Computed values

- Ir2Ga (Cmc21): DFT-r2SCAN ε2^inter(3 eV) 19, ε2^inter(5 eV) 9.0
- SrNb2O6(011)/Ba2TiO4(001) interface: r2SCAN+rVV10 interface separation energy 1.58 J/m2, shortest interatomic distance across the interface 2.02 Å, interface dipole 0.648 eV